DFT results

crystal  symmetry  method  unscreened plasma frequency [eV]  rms electron group velocity at E_F [×10⁵ m/s]  ρ_0λ product [×10⁻¹⁶ Ω m²]  minimum plasma frequency [eV]  maximum plasma frequency [eV]  resistivity × MFP along the best axis [×10⁻¹⁶ Ω m²]
Ba3Bi4  Cmcm  r2SCAN+rVV10  1.13  3.15  129  0.68  1.33  97.7